Computed values

[DFT (r2SCAN)] Be2TiO4 (Cmce): shear modulus = 142 GPa, elastic modulus = 353 GPa
[DFT (r2SCAN)] Al3BaSi (I4mm): shear modulus = 39 GPa, elastic modulus = 96 GPa
[DFT (r2SCAN)] CuO3Y (Pbcm): shear modulus = 68.0 GPa, elastic modulus = 176 GPa, Poisson's ratio ν = 0.30, density ρ = 5.52 g/cm³, bulk modulus = 142 GPa, universal anisotropic index = 0.82
[r2SCAN+U] ordered W0.5Mo0.5O2 (Cmmm): shear modulus = 92 GPa, elastic modulus = 245 GPa
[r2SCAN+rVV10] KTaCl6 (potassium hexachlorotantalate(V)) (C2/c): shear modulus = 8.2 GPa, elastic modulus = 21.1 GPa, Poisson's ratio ν = 0.29, density ρ = 3.46 g/cm³, bulk modulus = 16.6 GPa, universal anisotropic index = 0.88
[DFT (r2SCAN)] FeMnSn4 (I422): shear modulus = 51.1 GPa, elastic modulus = 122 GPa, Poisson's ratio ν = 0.20, density ρ = 8.10 g/cm³, bulk modulus = 67.5 GPa, universal anisotropic index = 0.18
[r2SCAN+rVV10] ordered Mg0.5Zn0.5Se (Cm): shear modulus = 21.9 GPa, elastic modulus = 58.4 GPa, Poisson's ratio ν = 0.33, density ρ = 4.25 g/cm³, bulk modulus = 58.5 GPa, universal anisotropic index = 0.99
[DFT (r2SCAN)] CrB-type PdZr: shear modulus = 36.6 GPa, elastic modulus = 101 GPa, Poisson's ratio ν = 0.39, density ρ = 8.63 g/cm³, bulk modulus = 144 GPa, universal anisotropic index = 4.2
[DFT (r2SCAN)] GaGe2Hf3Ir3 (P-62m): shear modulus = 102 GPa, elastic modulus = 263 GPa, Poisson's ratio ν = 0.29, density ρ = 15 g/cm³, bulk modulus = 212 GPa, universal anisotropic index = 0.04
[DFT (r2SCAN)] Hf5Si3 (P63/mcm): shear modulus = 95 GPa, elastic modulus = 235 GPa
[r2SCAN+U] F8Mn2Si (C2/m): shear modulus = 29.2 GPa, elastic modulus = 79.3 GPa, Poisson's ratio ν = 0.36, density ρ = 3.97 g/cm³, bulk modulus = 91.0 GPa, universal anisotropic index = 4.3
[DFT (r2SCAN)] Cr4Si5Zr2 (Ibam): shear modulus = 109 GPa, elastic modulus = 254 GPa, Poisson's ratio ν = 0.16, density ρ = 5.70 g/cm³, bulk modulus = 124 GPa, universal anisotropic index = 0.28
[DFT (r2SCAN)] BeGeTa4 (P4/mcc): shear modulus = 141 GPa, elastic modulus = 344 GPa
[DFT (r2SCAN)] Al2CaPd4Zn (R-3m): shear modulus = 36.1 GPa, elastic modulus = 95.2 GPa, Poisson's ratio ν = 0.32, density ρ = 7.22 g/cm³, bulk modulus = 76.7 GPa, universal anisotropic index = 1.4
[r2SCAN+U] CrMoO4 (C2/m): shear modulus = 66 GPa, elastic modulus = 175 GPa
[DFT (r2SCAN)] Ag8GeS6 (Pna21): shear modulus = 12 GPa, elastic modulus = 35 GPa